Calculated properties

Measurements on Rh (Fm-3m) find a Debye temperature of 480 K (0 K).
Q: What does B3LYP give for face-centered cubic Rh?
A: The Debye temperature is 465 K.

In experiments on PbTe (Fm-3m), the Debye temperature is 130 K (rock salt, 300 K).
Q: What does r2SCAN0 give for rock salt PbTe (Fm3̄m)?
A: The Debye temperature is 188 K.

Measurements on K4Si23 (Pm-3n) find a Debye temperature of 577 K (type-I clathrate).
Q: What does HSEsol give for K4Si23 (Pm-3n)?
A: The Debye temperature is 596 K.